Computed values

Formula	Space group	Theory	Volume [Å³/atom]
ScZr4Ga	Cmmm	DFT-r2SCAN	21.7
TiAl$_2$S$_4$	Pmmn	r²SCAN+rVV10	18.0